With r2SCAN, we obtain for Ag2MgSiS4 (P-42m, #111) an elastic stiffness constant C13 of 53.79 GPa, an elastic stiffness constant C33 of 84.15 GPa, an elastic stiffness constant C44 of 23.55 GPa, a polycrystalline Poisson's ratio ν (Hill average) of 0.366, an isotropic aggregate VP of 4.832 km s⁻¹ and a transverse wave speed cT in a polycrystalline solid of 2.220 km s⁻¹.

With r2SCAN, we obtain for SnGaPt6Ba2 (C2/m, #12) an elastic modulus c46 of -4.3 GPa.

With r2SCAN, we obtain for Sn3AgSc2 (C2/c, #15) a number of electrons in occupied 5p states per Sn atom of 2.9 and a centroid of the occupied Sn 5p PDOS (EF = 0) of -2.80 eV.

With r2SCAN+U shifted to the HSE06 gap, we obtain for BaMn(SO4)2 (P321) an E_onset (direct absorption, α = 1/μm) of 7.50 eV, a theoretical onset energy in excess of the band gap Eg of 1.09 eV, an E_onset (direct absorption, α = 10/μm) of 7.88 eV, an absorption coefficient at 589 nm from direct transitions of 0.00 per μm and an ideal solar cell efficiency for a 0.5 μm thick absorber with direct absorption only of 0.0 %.